Computed values

## orthorhombic TiW (space group Amm2)
DFT (r2SCAN) results
interband ε2 at 0.5 eV: 129
interband ε2 at 0.75 eV: 85
interband ε2 at 1 eV: 49
interband ε2 at 1.25 eV: 32
interband ε2 at 1.5 eV: 23
interband ε2 at 2 eV: 18

## orthorhombic Sr2Zn5Al (space group Cmcm)
DFT (r2SCAN) results
interband ε2 at 3 eV: 8.5
interband ε2 at 5 eV: 3.8

## orthorhombic ScMg5 (space group Cmmm)
DFT (r2SCAN) results
interband ε2 at 3 eV: 11
interband ε2 at 5 eV: 1.6

## rhombohedral PaHICl (space group R3m)
r2SCAN+rVV10 results
interband ε2 at 3 eV: 0.54
interband ε2 at 5 eV: 3.5

## YbOs2Al10 (space group Cmcm)
DFT (r2SCAN) results
interband ε2 at 3 eV: 21
interband ε2 at 5 eV: 11

## orthorhombic Hf2ZrIrAg2Al3 (space group Amm2)
DFT (r2SCAN) results
interband ε2 at 3 eV: 12
interband ε2 at 5 eV: 9.6

## monoclinic Ba2Pd6AgGe (space group C2/m)
DFT (r2SCAN) results
interband ε2 at 0.5 eV: 26
interband ε2 at 0.75 eV: 22
interband ε2 at 1 eV: 17
interband ε2 at 1.25 eV: 14
interband ε2 at 1.5 eV: 19
interband ε2 at 2 eV: 19

## tetragonal Ag4SbSe (space group P4/mmm)
DFT (r2SCAN) results
interband ε2 at 3 eV: 7.5
interband ε2 at 5 eV: 6.8

## tetragonal Mg5Pt2AgIn2 (space group P4/mbm)
DFT (r2SCAN) results
interband ε2 at 0.5 eV: 164
interband ε2 at 0.75 eV: 102
interband ε2 at 1 eV: 59
interband ε2 at 1.25 eV: 34
interband ε2 at 1.5 eV: 23
interband ε2 at 2 eV: 12

## orthorhombic HfMo5 (space group Cmmm)
DFT (r2SCAN) results
interband ε2 at 0.5 eV: 61
interband ε2 at 0.75 eV: 48
interband ε2 at 1 eV: 39
interband ε2 at 1.25 eV: 37
interband ε2 at 1.5 eV: 31
interband ε2 at 2 eV: 28

## hexagonal ZrNiIn (space group P-62m)
DFT (r2SCAN) results
interband ε2 at 3 eV: 16
interband ε2 at 5 eV: 10

## cubic Pd7O8 (space group Pm-3)
DFT (r2SCAN) results
interband ε2 at 0.5 eV: 6.5
interband ε2 at 0.75 eV: 15
interband ε2 at 1 eV: 7.2
interband ε2 at 1.25 eV: 9.9
interband ε2 at 1.5 eV: 13
interband ε2 at 2 eV: 18